DFT results

G₀W₀@r²SCAN run on ScHfC2 (R-3m, rhombohedral) finished: τe at 2 eV (G₀W₀) = 8.3 fs, inelastic mean free path of electrons at 2 eV from one-shot GW = 7.6 nm, inelastic mean free path of electrons at 5 eV from one-shot GW = 2.1 nm, τh at 2 eV (G₀W₀) = 2.4 fs, hot-hole inelastic mean free path λh at 2 eV from one-shot GW = 0.6 nm
G₀W₀@r²SCAN run on Sr2CaGa8 (Immm), start: r²SCAN finished: τe at 2 eV (G₀W₀) = 9.2 fs, inelastic mean free path of electrons at 2 eV from one-shot GW = 4.9 nm, τh at 2 eV (G₀W₀) = 4.3 fs, hot-hole inelastic mean free path λh at 2 eV from one-shot GW = 2.1 nm, inelastic mean free path of electrons at 5 eV from one-shot GW = 1.0 nm
G₀W₀@r²SCAN run on Sn2GeAs2 (R-3m, rhombohedral) finished: τe at 2 eV (G₀W₀) = 11.6 fs, inelastic mean free path of electrons at 2 eV from one-shot GW = 17.1 nm, inelastic mean free path of electrons at 5 eV from one-shot GW = 3.3 nm, τh at 2 eV (G₀W₀) = 11.9 fs, hot-hole inelastic mean free path λh at 2 eV from one-shot GW = 10.5 nm
G₀W₀@r²SCAN run on Ga2SnBi2 (I4/mmm, tetragonal) finished: τe at 2 eV (G₀W₀) = 9.7 fs, inelastic mean free path of electrons at 2 eV from one-shot GW = 9.6 nm, inelastic mean free path of electrons at 5 eV from one-shot GW = 1.7 nm, τh at 2 eV (G₀W₀) = 6.8 fs, hot-hole inelastic mean free path λh at 2 eV from one-shot GW = 6.7 nm